When CsNa5Bi2 (P3m1) is calculated with r²SCAN, the volume of the unit cell (8 atoms) is 299.6 Å³.

When lanthanum zinc gallium germanide (LaZnGa<sub>2</sub>Ge) (I4mm) is calculated with GGA-PBEsol, the unit cell volume is 196.4 Å³, the number of formula units Z is 2 and the volume per atom is 19.64 Å³.

We ran r²SCAN on platinum gallium germanide (Pt<sub>3</sub>Ga<sub>5</sub>Ge) (C2/c) and found that its conventional cell volume is 630.0 Å³ and its number of formula units Z is 4.

We ran WC on As<sub>2</sub>TaNb<sub>3</sub>Ge<sub>4</sub>Sb<sub>2</sub> (I4mm) and found that its volume of the unit cell (24 atoms) is 434.3 Å³.

We ran r²SCAN on TaNb3Mo2C3 (P3m1) and found that its unit cell volume (9 atoms) is 121.4 Å³.

We ran r2SCAN+U on sodium cobalt oxide (Na<sub>3</sub>Co<sub>5</sub>O<sub>10</sub>) (Cm) and found that its unit cell volume (Z = 2) is 374.4 Å³.

When post-perovskite calcium iridate is calculated with MACE-MPA-0 (machine-learned potential), the cell volume is 232.2 Å³ and the number of formula units Z is 4.

When hafnium pyrophosphate (HfP<sub>2</sub>O<sub>7</sub>) (P2<sub>1</sub>/c) is calculated with HSEsol, the conventional cell volume (40 atoms) is 566.8 Å³.

When holmium erbium osmium boride (HoErOs<sub>2</sub>B<sub>4</sub>) (P2<sub>1</sub>/m) is calculated with r2SCAN+rVV10, the unit cell volume is 193.9 Å³ and the number of atoms in the cell is 16.

We ran GGA-PBEsol on Mg2ZnAl3Sb3Te3 (Cm) and found that its conventional cell volume (24 atoms) is 729.2 Å³ and its volume per atom is 30.38 Å³.

When SiGeO<sub>4</sub> (I-4) is calculated with vdW-DF-cx, the conventional cell volume (12 atoms) is 170.6 Å³.

We ran GGA-PBEsol on Zr4NiP (P4/mcc) and found that its conventional cell volume is 215.2 Å³ and its number of formula units Z is 2.

When magnesium cadmium telluride (MgCd<sub>3</sub>Te<sub>4</sub>) (P-43m) is calculated with r²SCAN, the unit cell volume is 279.0 Å³ and the number of formula units Z is 1.

When intermetallic Ta<sub>3</sub>Ag (Pm-3n) is calculated with HSE, the cell volume V is 142.2 Å³ and the number of formula units Z is 2.

When beryllium hafnium aluminum antimonide (Be<sub>2</sub>Hf<sub>2</sub>AlSb) (P-6m2) is calculated with PET-OMAD-S (machine-learned potential), the conventional cell volume is 96.73 Å³ and the number of formula units Z is 1.

When vanadium molybdenum antimonide (VMoSb<sub>4</sub>) (Cm) is calculated with TM, the unit cell volume is 245.2 Å³, the number of atoms in the cell is 12 and the volume per atom is 20.44 Å³.